DFT results

PtPd3SiGe3 (space group Pm, #6) by DFT (LDA) -> volume of the unit cell 123.2 Å³, number of atoms in the cell 8, volume per atom 15.40 Å³